Calculated properties

Compound; Symmetry; Functional; Result
CoMnCaC2; I-4m2; r²SCAN; "energy above hull 160 meV/atom; cohesive energy 5.11 eV/atom; states at Fermi level 0.51 per eV per atom; unenhanced Sommerfeld coefficient 6.05 mJ/(mol K²); density 4.94 g/cm³"
LuCeSe2; R-3m; r²SCAN; "energy above hull 0.0 meV/atom; cohesive energy 5.32 eV/atom; states at Fermi level 0.66 per eV per atom; unenhanced Sommerfeld coefficient 6.20 mJ/(mol K²); density 7.97 g/cm³"
Mn2SmSi2; I4/mmm; r²SCAN; "energy above hull 0.0 meV/atom; states at Fermi level 0.67 per eV per atom; unenhanced Sommerfeld coefficient 7.95 mJ/(mol K²); density 6.06 g/cm³; net moment without 4f moments 0.00 μB per formula unit"
Zn2Au3Mg; Cmmm; r²SCAN; "energy above hull 8 meV/atom; cohesive energy 2.84 eV/atom; states at Fermi level 0.23 per eV per atom; unenhanced Sommerfeld coefficient 3.24 mJ/(mol K²); density 12.75 g/cm³; formation energy with spin-orbit coupling -0.363 eV/atom"